r²SCAN gives MgRh2B2 [Fddd, #70] a real part ε1 of the complex permittivity for 633 nm light of 2.9 and an imaginary relative permittivity (2nk) at 633 nm of 22.